BaZnInGa2 (space group Imm2, No. 44) was studied in WC, where its density of states within about 0.2 eV of the Fermi level equals 0.380 states/eV per atom.

A sheet of Si2Te3 (space group P-31m) (2 layers) was studied in r²SCAN, where its density of states within about 0.2 eV of the Fermi level equals 0.363 states/eV per atom.

The (10-10) surface of Sc2PdGa3 (space group P63/mmc) (9.1 Å film) was studied in HSE, where its density of states within about 0.2 eV of the Fermi level equals 0.330 states/eV per atom.

Within HSE, CuTi2Sb3 (space group P-4m2, No. 115) (+1.8% shear strain between [100] and [001]) is found to have a density of states within about 0.2 eV of the Fermi level of 0.382 states/eV per atom.